- AgTe3 [Im-3m]: r2SCAN+rVV10 vibrational contribution to the entropy at 50 K 42.0 J/(mol K), vibrational contribution to the entropy at 100 K 94.8 J/(mol K), vibrational contribution to the entropy at 200 K 159.2 J/(mol K), vibrational contribution to the entropy at 298 K 198.0 J/(mol K), vibrational contribution to the entropy at 600 K 267.2 J/(mol K), vibrational contribution to the entropy at 1000 K 318.0 J/(mol K)
- intermetallic Mg4AuGa3 [#123]: DFT-r2SCAN energy above hull (E_hull) 48 meV atom⁻¹, crystal binding energy relative to isolated atoms 2.59 eV atom⁻¹, Fermi-level density of states 0.29 per eV per atom, unrenormalized Sommerfeld coefficient γ0 5.44 mJ/(mol K²), density ρ 5.73 g/cc, SOC-corrected formation energy -0.247 eV atom⁻¹
- manganese titanium nitride MnTi2N3 [#164]: r2SCAN, quasi-harmonic to first order, at constant pressure, with the electrons' part, if any CP (r²SCAN, T = 300 K) 120.0 J/(mol K)
- lithium cerium iridium silicide LiCe2Ir4Si3 [#115]: DFT-r2SCAN energy above hull (E_hull) 0.0 meV atom⁻¹, crystal binding energy relative to isolated atoms 6.21 eV atom⁻¹, Fermi-level density of states 0.98 per eV per atom, unrenormalized Sommerfeld coefficient γ0 23.2 mJ/(mol K²), density ρ 11.15 g/cc, SOC-corrected formation energy -0.997 eV atom⁻¹